{"formula": "cubic PdIn₃₁Sb₃₂", "sg": "P4̄3m, #215", "xc": "r²SCAN+rVV10", "density [g/cm³]": 5.71, "energy above competing phases [meV/atom]": 28, "cohesive energy [eV/atom]": 2.93, "states at Fermi level [per eV per atom]": 0.21}
{"formula": "CaPd3Au2", "sg": "P6/mmm", "xc": "PET-OMat-S (machine-learned potential)", "shear modulus (Hill average) [GPa]": 42.05, "Young's modulus (Hill average) [GPa]": 111.4, "elastic constant C11 [GPa]": 150.1, "elastic constant C12 [GPa]": 72.25, "elastic constant C13 [GPa]": 77.26, "elastic constant C33 [GPa]": 216.3}